Simulation summary

With PBE, we obtain for rhombohedral WMoN (R3m) a cell volume V (hexagonal axes) of 109.7 Å³ and a number of atoms in the cell of 9.
Calculations on orthorhombic MgSbAs (I2_12_12_1) with r2SCAN yield a volume of the unit cell (Z = 4) of 328.0 Å³.